Simulation summary

formula & space group & theory & total spin magnetisation (μ₀M_spin) [T] \\
\hline
Ni-Pd-Au compound Ni₂Pd₅Au₅ & C2/m, monoclinic & r2SCAN + SOC & 0.15 \\
Fe-Co-Pt compound FeCoPt₃ & P2₁/m, monoclinic & r2SCAN + SOC & 1.06 \\
Co-Rh-Pt compound Co₅RhPt₆ & Immm, orthorhombic & r2SCAN + SOC & 0.97 \\
Mn-Pt-Al compound MnPtAl & P6₃/mmc, hexagonal & r2SCAN + SOC & 1.04 \\
FeNi2Zn & I4/mmm & r2SCAN + SOC & 1.05 \\
Cr-Co-Ir compound CrCoIr₂ & Cmcm, orthorhombic & r2SCAN + SOC & 0.08 \\
Ti-Mn-Ru compound Ti₄Mn₃Ru & Pmmm, orthorhombic & r2SCAN + SOC & 0.28 \\
Ti-Nb-Co compound Ti₄NbCo & P4/mmm, tetragonal & r2SCAN + SOC & 0.05 \\
Co-Ni compound CoNi₂ & C2/m, monoclinic & r2SCAN + SOC & 1.19 \\
Fe-Rh-Cu compound FeRhCu & I4mm, tetragonal & r2SCAN + SOC & 1.22 \\
Fe-Pt compound Fe₅Pt & Cmmm, orthorhombic & r2SCAN + SOC & 2.26 \\
Fe-Rh-Cu compound FeRh₂Cu₂ & R3̄m, rhombohedral & r2SCAN + SOC & 0.91 \\
Mn-Ru-Al compound MnRu₄Al₃ & Pmmm, orthorhombic & r2SCAN + SOC & 0.30 \\
Mo-Ni-Pd compound Mo₂NiPd₆ & Fmmm, orthorhombic & r2SCAN + SOC & 0.11 \\
La-Sc-Ni compound LaScNi₁₇ & R3m, rhombohedral & r2SCAN + SOC & 0.45 \\
sodium chromium vanadium selenide Na₂CrVSe₄ & P2/m, monoclinic & r2SCAN + SOC & 0.35 \\